Computed values

- ordered Hf0.5Ti0.5C in R-3m: DFT-r2SCAN magnetic moment per atom 0.00 μB per atom